First-principles data

Within a search for hops corrected in HSE06 (with a learned potential, which alone relaxed some or all structures), BaHfN2 (space group P4/nmm) (ion: Li, by: interstitial, directions: 1) is found to have a migration barrier for interstitial Li along the easiest path, by HSE06 of 0.82 eV.